{"formula": "Ta₂TiNb₃C₆ (tantalum titanium niobium carbide)", "sg": "P3m1, no. 156", "xc": "DFT-PBEsol", "conventional cell volume [Å³]": 163.3, "number of atoms in the cell": 12}
{"formula": "La₂Ge₂Te", "sg": "R-3m, no. 166", "xc": "GAM", "unit cell volume (hexagonal axes) [Å³]": 442.1, "number of atoms in the cell": 15, "volume per atom [Å³]": 29.47}
{"formula": "brownmillerite Sr2In2O5", "sg": "Ima2", "xc": "hybrid DFT (HSE06)", "conventional cell volume (Z = 4) [Å³]": 562.7, "volume per atom [Å³]": 15.63}
{"formula": "Tl2Ho4O9", "sg": "C2/m", "xc": "DFT (r2SCAN)", "unit-cell volume [Å³]": 407.7, "number of formula units Z": 2, "volume per atom [Å³]": 13.59}
{"formula": "Al₃GaGe₂O₁₀", "sg": "Pnn2, no. 34", "xc": "DFT (r2SCAN)", "conventional cell volume [Å³]": 369.7, "number of atoms in the cell": 32}
{"formula": "Co₄O(PO₄)₂Cl", "sg": "Pmn2₁, no. 31", "xc": "r2SCAN+U", "unit cell volume [Å³]": 433.0, "number of atoms in the cell": 32}
{"formula": "half-Heusler MgCuSb", "sg": "F-43m, no. 216", "xc": "mBEEF", "unit cell volume [Å³]": 232.9, "number of formula units Z": 4}
{"formula": "(H3O)I", "sg": "R3m", "xc": "r2SCAN+rVV10", "cell volume V (hexagonal axes, Z = 3) [Å³]": 239.8}
{"formula": "In4Ga2P3As3", "sg": "Cm", "xc": "DFT-PBEsol", "cell volume V (24 atoms) [Å³]": 596.5}
{"formula": "NpOF", "sg": "Pmmn, no. 59", "xc": "DFT (r2SCAN)", "conventional cell volume (Z = 2) [Å³]": 92.58, "volume per atom [Å³]": 15.43}
{"formula": "Al₉Ga₃N₂ (aluminum gallium nitride)", "sg": "P-3m1, no. 164", "xc": "DFT (r2SCAN)", "unit-cell volume [Å³]": 217.5, "number of atoms in the cell": 14}
{"formula": "intermetallic Mg₃Sc₆Hf₂Ti", "sg": "Cmmm, no. 65", "xc": "BEEF-vdW", "unit-cell volume (24 atoms) [Å³]": 549.0, "volume per atom [Å³]": 22.88}
{"formula": "C₁₈H₁₂N₆NiS₄", "sg": "P-1, no. 2", "xc": "r2SCAN+rVV10", "unit cell volume (Z = 1) [Å³]": 498.2}
{"formula": "MgSiN₂ (magnesium silicon nitride)", "sg": "P3m1, no. 156", "xc": "PET-OMat-S (machine-learned potential)", "cell volume [Å³]": 44.39, "number of formula units Z": 1}
{"formula": "MgSb₄O₈", "sg": "P-1, no. 2", "xc": "MACE-MPA-0 (machine-learned potential)", "cell volume [Å³]": 194.8, "number of atoms in the cell": 13}
{"formula": "vacancy-ordered double perovskite cesium hexachlorotitanate", "xc": "BEEF-vdW", "unit-cell volume (36 atoms) [Å³]": 1201}
{"formula": "intermetallic Au₂AgGa", "sg": "I-4, no. 82", "xc": "DFT (r2SCAN)", "unit cell volume [Å³]": 562.6, "number of formula units Z": 8}
{"formula": "HgZn₄S₃Se₂", "sg": "R3m, no. 160", "xc": "DFT-PBEsol", "cell volume V (hexagonal axes) [Å³]": 646.0, "number of atoms in the cell": 30, "volume per atom [Å³]": 21.53}
{"formula": "Hg₂TiSe₄ (mercury titanium selenide)", "sg": "C2, no. 5", "xc": "SevenNet-0 (machine-learned potential)", "cell volume V (Z = 2) [Å³]": 407.9, "volume per atom [Å³]": 29.13}
{"formula": "Li2SnO3", "sg": "Cmmm", "xc": "DFT-PBEsol", "conventional cell volume (Z = 2) [Å³]": 124.9}
{"formula": "intermetallic LaRh", "sg": "P2₁/m, no. 11", "xc": "TM", "conventional cell volume [Å³]": 92.62, "number of atoms in the cell": 4}
{"formula": "alpha-Ti", "sg": "P63/mmc", "xc": "HSE06+D3", "conventional cell volume (2 atoms) [Å³]": 32.20, "volume per atom [Å³]": 16.10}
{"formula": "Mg₈Hg₄Ti₈O₁₁ (magnesium mercury titanium oxide)", "sg": "R-3m, no. 166", "xc": "DFT (r2SCAN)", "volume of the conventional unit cell (hexagonal axes) [Å³]": 1151, "number of formula units Z": 3}
{"formula": "Sr₂MnAs₂ (strontium manganese arsenide)", "sg": "Cmcm, no. 63", "xc": "DFT-PBE", "conventional cell volume [Å³]": 513.6, "number of atoms in the cell": 20}